| Crystal | Space group | Functional | Result |
|---|---|---|---|
| NiAs-type TiSe | P63/mmc | DFT (r2SCAN) | density ρ 5.83 g/cm3; decomposition energy ΔE_d (compound minus competing phases) 34 meV atom⁻¹; E_coh per atom 4.85 eV atom⁻¹; total density of states (TDOS) at E_F 0.57 per eV per atom |
| Ba2 O6 Sr1 W1 | C2/m | DFT (r2SCAN) | average volume per atom 15.8 Å3/atom |